First-principles data

With r2SCAN, we obtain for scheelite-type YAsO4 (I41/a) a density of 5.41 g/cm³ and a cohesive energy of 5.67 eV/atom. Experiment gives YAsO4 (chernovite, I41/amd) a density of 4.87 g/cm³.